Ca$_{4}$Au$_{3}$In (#47) by r2SCAN -> free-carrier plasma frequency 4.78 eV, rms Fermi velocity ⟨v_F²⟩^(1/2) 6.91 ×10⁵ m/s, resistivity–mean free path product (ρλ) 16.8 ×10⁻¹⁶ Ω m², lowest plasma frequency ω$_{p}$ 4.24 eV, largest principal value of ω$_{p}$ 5.47 eV, product of bulk resistivity and mean free path (ρ$_{0λ}$) along the optimal axis 12.2 ×10⁻¹⁶ Ω m²
La$_{6}$CuGa (#139) by r2SCAN -> free-carrier plasma frequency 2.82 eV, rms Fermi velocity ⟨v_F²⟩^(1/2) 3.05 ×10⁵ m/s, resistivity–mean free path product (ρλ) 20.4 ×10⁻¹⁶ Ω m², lowest plasma frequency ω$_{p}$ 2.05 eV, largest principal value of ω$_{p}$ 3.14 eV, product of bulk resistivity and mean free path (ρ$_{0λ}$) along the optimal axis 17.2 ×10⁻¹⁶ Ω m²
Sc$_{3}$Ni$_{2}$Al (#123) by r2SCAN -> free-carrier plasma frequency 5.01 eV, rms Fermi velocity ⟨v_F²⟩^(1/2) 5.23 ×10⁵ m/s, resistivity–mean free path product (ρλ) 10.5 ×10⁻¹⁶ Ω m², lowest plasma frequency ω$_{p}$ 4.51 eV, largest principal value of ω$_{p}$ 5.25 eV, product of bulk resistivity and mean free path (ρ$_{0λ}$) along the optimal axis 9.72 ×10⁻¹⁶ Ω m²
Hf$_{5}$CoZn$_{4}$ (#123) by r2SCAN -> free-carrier plasma frequency 2.47 eV, rms Fermi velocity ⟨v_F²⟩^(1/2) 2.52 ×10⁵ m/s, resistivity–mean free path product (ρλ) 24.3 ×10⁻¹⁶ Ω m², lowest plasma frequency ω$_{p}$ 1.98 eV, largest principal value of ω$_{p}$ 2.68 eV, product of bulk resistivity and mean free path (ρ$_{0λ}$) along the optimal axis 21.0 ×10⁻¹⁶ Ω m²
Zr$_{7}$As$_{2}$P$_{2}$ (#44) by r2SCAN -> free-carrier plasma frequency 2.41 eV, rms Fermi velocity ⟨v_F²⟩^(1/2) 3.05 ×10⁵ m/s, resistivity–mean free path product (ρλ) 27.0 ×10⁻¹⁶ Ω m², lowest plasma frequency ω$_{p}$ 1.71 eV, largest principal value of ω$_{p}$ 2.93 eV, product of bulk resistivity and mean free path (ρ$_{0λ}$) along the optimal axis 18.3 ×10⁻¹⁶ Ω m²
La$_{2}$Pd$_{3}$Al$_{2}$ (#63) by r2SCAN -> free-carrier plasma frequency 3.00 eV, rms Fermi velocity ⟨v_F²⟩^(1/2) 3.78 ×10⁵ m/s, resistivity–mean free path product (ρλ) 22.7 ×10⁻¹⁶ Ω m², lowest plasma frequency ω$_{p}$ 2.49 eV, largest principal value of ω$_{p}$ 3.43 eV, product of bulk resistivity and mean free path (ρ$_{0λ}$) along the optimal axis 17.7 ×10⁻¹⁶ Ω m²
Co$_{2}$Pd (#139) by r2SCAN -> free-carrier plasma frequency 6.90 eV, rms Fermi velocity ⟨v_F²⟩^(1/2) 5.31 ×10⁵ m/s, resistivity–mean free path product (ρλ) 6.80 ×10⁻¹⁶ Ω m², lowest plasma frequency ω$_{p}$ 6.60 eV, largest principal value of ω$_{p}$ 7.05 eV, product of bulk resistivity and mean free path (ρ$_{0λ}$) along the optimal axis 6.15 ×10⁻¹⁶ Ω m²
LaZn$_{4}$Si$_{3}$ (#123) by r2SCAN -> free-carrier plasma frequency 4.36 eV, rms Fermi velocity ⟨v_F²⟩^(1/2) 8.05 ×10⁵ m/s, resistivity–mean free path product (ρλ) 22.1 ×10⁻¹⁶ Ω m², lowest plasma frequency ω$_{p}$ 2.65 eV, largest principal value of ω$_{p}$ 4.99 eV, product of bulk resistivity and mean free path (ρ$_{0λ}$) along the optimal axis 17.5 ×10⁻¹⁶ Ω m²
Pd8Au3 (C2/m) by r2SCAN -> free-carrier plasma frequency 4.55 eV, rms Fermi velocity ⟨v_F²⟩^(1/2) 3.24 ×10⁵ m/s, resistivity–mean free path product (ρλ) 11.1 ×10⁻¹⁶ Ω m², lowest plasma frequency ω$_{p}$ 4.31 eV, largest principal value of ω$_{p}$ 4.69 eV, product of bulk resistivity and mean free path (ρ$_{0λ}$) along the optimal axis 10.3 ×10⁻¹⁶ Ω m²
YFe$_{4}$Al$_{8}$ (#139) by r2SCAN -> free-carrier plasma frequency 3.93 eV, rms Fermi velocity ⟨v_F²⟩^(1/2) 4.27 ×10⁵ m/s, resistivity–mean free path product (ρλ) 15.4 ×10⁻¹⁶ Ω m², lowest plasma frequency ω$_{p}$ 3.02 eV, largest principal value of ω$_{p}$ 4.32 eV, product of bulk resistivity and mean free path (ρ$_{0λ}$) along the optimal axis 12.8 ×10⁻¹⁶ Ω m²
ZrPdCuZn (F-43m) by r2SCAN -> free-carrier plasma frequency 4.79 eV, rms Fermi velocity ⟨v_F²⟩^(1/2) 4.46 ×10⁵ m/s, resistivity–mean free path product (ρλ) 10.2 ×10⁻¹⁶ Ω m²
La$_{3}$Rh$_{4}$Si$_{4}$ (#217) by r2SCAN -> free-carrier plasma frequency 2.11 eV, rms Fermi velocity ⟨v_F²⟩^(1/2) 1.96 ×10⁵ m/s, resistivity–mean free path product (ρλ) 23.7 ×10⁻¹⁶ Ω m²